First-principles data

## SnGe<sub>3</sub>S<sub>6</sub> (P2<sub>1</sub>, monoclinic)
r²SCAN results
magnetic moment per formula unit: 0.00 μB

## intermetallic Co<sub>2</sub>FeAl (P4/mmm, tetragonal)
r²SCAN results
magnetic moment per formula unit: 5.15 μB

## monoclinic Cr3Se4 (C2/m)
GGA-PBEsol results
magnetic moment per formula unit: 9.95 μB

## Sr<sub>2</sub>SiB<sub>2</sub>O<sub>7</sub> (P-42<sub>1</sub>m, tetragonal)
r²SCAN results
magnetic moment per formula unit: 0.00 μB